Simulation summary

InNi₄Cu [P-6m2] by SevenNet-l3i5 (machine-learned potential) => conventional cell volume (Z = 1) 74.20 Å³
Sn₆V₆Gd [P6/mmm] by r²SCAN => conventional cell volume (13 atoms) 249.2 Å³
calcite-type InBO₃ by r²SCAN+rVV10 => conventional cell volume (hexagonal axes) 312.3 Å³, number of formula units Z 6
ZnCd₂Te₃ [Cc] by PBEsol => conventional cell volume (24 atoms) 767.1 Å³, volume per atom 31.96 Å³